Compound  Space group  Theory  Total magnetic moment per atom [μB per atom]
lead difluoride  Fm-3m  r2SCANh  0.00